Task: estimate the HSE06 result for monoclinic Bi1 Rb2 Sb1 Sn2 (Cm).
Answer: unit cell volume 481.1 Å³ and number of formula units Z 2

Task: estimate the PBEsol result for cubic EuTe (europium telluride) (Fm$\bar{3}$m).
Answer: unit cell volume (8 atoms) 258.8 Å³

Q: What does r2SCAN give for monoclinic Ba$_2$SrWO$_6$ (barium strontium tungsten oxide) (C2/m)?
A: The unit cell volume is 316.8 Å³ and the number of atoms in the cell is 20.

Q: What does r2SCAN give for orthorhombic Ge1 Si2 (Imma)?
A: The unit cell volume is 251.0 Å³ and the number of formula units Z is 4.

Task: estimate the r2SCAN result for triclinic Cr$_3$O$_8$ (chromium oxide) (P$\bar{1}$).
Answer: unit cell volume 150.4 Å³ and number of formula units Z 1

Q: What does r2SCANh give for trigonal Ba2 O12 Ta2 Ti1 W1 (P3)?
A: The unit cell volume (Z = 1) is 274.0 Å³.

Q: What does LAK give for tetragonal NdAlGe (neodymium aluminum germanide) (I4$_1$md)?
A: The unit cell volume is 274.7 Å³ and the number of atoms in the cell is 12.

Task: estimate the r2SCAN result for monoclinic Mg6 S5 Te1 (Cm).
Answer: unit cell volume 582.4 Å³, number of atoms in the cell 24 and volume per atom 24.27 Å³

Q: What does SevenNet-0 (machine-learned potential) give for tetragonal LaAlO$_3$ (lanthanum aluminum oxide) (I4/mcm)?
A: The unit cell volume (Z = 4) is 222.7 Å³.

Q: What does N12 give for PtAu3 (C2/m)?
A: The unit cell volume is 133.7 Å³ and the number of formula units Z is 2.

Q: What does RPBE give for cubic La-Bi compound LaBi$_3$ (Pm$\bar{3}$m)?
A: The unit cell volume (4 atoms) is 130.5 Å³.

Q: What does r2SCAN give for HfNiSi (Pnma)?
A: The unit cell volume is 172.7 Å³ and the number of formula units Z is 4.

Task: estimate the HSE06+D3 result for orthorhombic RbMgAsO$_4$·6H$_2$O (Pmn2$_1$).
Answer: unit cell volume (Z = 2) 484.0 Å³

Task: estimate the OFR2 result for tetragonal Mo-Co-Al compound MoCo$_4$Al$_5$ (P4/mmm).
Answer: unit cell volume 119.1 Å³ and number of formula units Z 1

Task: estimate the HISS result for tetragonal V-Cr compound V$_7$Cr (P$\bar{4}$m2).
Answer: unit cell volume 103.2 Å³ and number of formula units Z 1

Q: What does PBEsol give for Zn5S2Te3 (I-4m2)?
A: The unit cell volume is 483.3 Å³, the number of atoms in the cell is 20 and the volume per atom is 24.16 Å³.